DFT results

r²SCAN+rVV10 run on manganese sulfide (MnS) [P6₃/mmc] finished: volume of the conventional unit cell (4 atoms) = 67.12 Å³
GGA-PBE run on InAl₂N₃ [I4̄m2] finished: volume of the conventional unit cell (Z = 2) = 147.7 Å³, volume per atom = 12.31 Å³
PBE+D3(BJ) run on Cd₃HgSe₄ [Pm] finished: volume of the conventional unit cell = 231.2 Å³, number of atoms in the cell = 8
r2SCAN meta-GGA run on lithium arsenide (Li₃As) [Fm3̄m] finished: volume of the conventional unit cell (Z = 4) = 230.8 Å³
r2SCAN meta-GGA run on GaBNSb [Cm] finished: volume of the conventional unit cell (8 atoms) = 120.7 Å³
rev-vdW-DF2 run on TiNb₃S₈ [P3̄m1] finished: volume of the conventional unit cell (Z = 1) = 227.0 Å³
r2SCAN meta-GGA run on La₃PdGe₃ [C2/m] finished: volume of the conventional unit cell = 710.1 Å³, number of atoms in the cell = 28
GGA-PBEsol run on BaLuScO4 [C2/m] finished: volume of the conventional unit cell = 393.1 Å³, number of formula units Z = 4, volume per atom = 14.04 Å³
r2SCAN meta-GGA run on CaPd₆Ag [P4/mmm] finished: volume of the conventional unit cell = 259.8 Å³, number of formula units Z = 2
r2SCAN meta-GGA run on CdZnSe₂ [P4̄m2] finished: volume of the conventional unit cell (4 atoms) = 102.6 Å³, volume per atom = 25.64 Å³
GGA-PBEsol run on thallium indium disulfide-II finished: volume of the conventional unit cell (hexagonal axes, Z = 3) = 281.2 Å³
rVV10 run on MgS [P63mc] finished: volume of the conventional unit cell (Z = 6) = 275.7 Å³